Calculated properties

PaP2 (P4/nmm) / r2SCAN meta-GGA / states at the Fermi level: 0.55 per eV per atom
intermetallic Zr5InPb3 (P6_3/mcm) / r2SCAN meta-GGA / states at the Fermi level: 0.58 per eV per atom
intermetallic Ba2CaCu2 (P4/mbm) / r2SCAN meta-GGA / states at the Fermi level: 0.58 per eV per atom
Ag6MnF12 (R-3) / r2SCAN+U / states at the Fermi level: 0.40 per eV per atom